DFT results

Calculations on TiN on Ga2AsP(001) with r²SCAN yield an interface energy of 1.49 J/m². With r²SCAN, we obtain for a ZrSi₂/Si(001) Schottky contact an interface energy of 0.97 J/m². With r²SCAN, we obtain for a Hf₅Ge₃/Si(110) Schottky contact an interface energy of 0.65 J/m². With r²SCAN, we obtain for a Ca₅Si₃/Si(110) Schottky contact, with B segregation an interface energy of 0.58 J/m². With r²SCAN, we obtain for a TiNi₃/In₂AsP(110) Schottky contact an interface energy of 1.06 J/m². Calculations on an ErH₂/AlGaAs₂(001) Schottky contact with r²SCAN yield an interface energy of -0.04 J/m². With r²SCAN, we obtain for a NiSi₂/CdSe(000-1) Schottky contact an interface energy of 0.948 J/m². With r²SCAN, we obtain for IrO2 on GaAs(110) an interface energy of -2.13 J/m². With r²SCAN, we obtain for a FeB₄/Si(110) Schottky contact an interface energy of 1.25 J/m². Calculations on a RhO₂/diamond(110) Schottky contact with r²SCAN yield an interface energy of 3.01 J/m². Calculations on a WGe₂/AlGaN₂(000-1) Schottky contact with r²SCAN yield an interface energy of 2.22 J/m². Calculations on TiSi on Si(001), with segregated Er with r²SCAN yield an interface energy of 1.22 J/m². With r²SCAN, we obtain for an YB₂/SiGe(001) Schottky contact an interface energy of 0.75 J/m². With r²SCAN, we obtain for a VRh/diamond(110) Schottky contact an interface energy of 3.07 J/m². With r²SCAN, we obtain for a Nb₃Ge/O-terminated diamond(110) Schottky contact an interface energy of -3.06 J/m². Calculations on a WSi₂/β-Ga₂O₃(100) Schottky contact with r²SCAN yield an interface energy of 1.49 J/m². With r²SCAN, we obtain for a Sr₅Ge₃/SiGe(110) Schottky contact an interface energy of 0.463 J/m². With r²SCAN, we obtain for an Au₂Bi/6H-SiC(0001) Schottky contact an interface energy of 1.12 J/m². With r²SCAN, we obtain for Zr3Si2 on Si(001), with segregated In an interface energy of 0.94 J/m². With r²SCAN, we obtain for a ZrN/BAs(110) Schottky contact an interface energy of 1.59 J/m². With r²SCAN, we obtain for HfSi on In2AsP(110) an interface energy of 0.69 J/m². With r²SCAN, we obtain for an YCu₂/AlP(001) Schottky contact an interface energy of -0.52 J/m². Calculations on an YTe/InGaAs₂(001) Schottky contact with r²SCAN yield an interface energy of -0.33 J/m². Calculations on NiGa on CdS(000-1) with r²SCAN yield an interface energy of 0.856 J/m². Calculations on a TiB/3C-SiC(110) Schottky contact with r²SCAN yield an interface energy of 0.97 J/m². With r²SCAN, we obtain for a VNi₂Ga/GaN(10-10) Schottky contact an interface energy of 1.56 J/m². With r²SCAN, we obtain for a Be/InAlAs₂(001) Schottky contact an interface energy of 1.56 J/m². With r²SCAN, we obtain for a Ti₂Ga₃/N-terminated diamond(111) Schottky contact an interface energy of 4.49 J/m². With r²SCAN, we obtain for a Pt₅Ga₃/GaN(0001) Schottky contact an interface energy of 1.09 J/m². With r²SCAN, we obtain for a ScIr₂/SiGe(001) Schottky contact an interface energy of -0.31 J/m². With r²SCAN, we obtain for a NiSi/Si(110) Schottky contact, with Ca segregation an interface energy of 0.95 J/m². With r²SCAN, we obtain for a ScZn₁₂/6H-SiC(000-1) Schottky contact an interface energy of 1.78 J/m².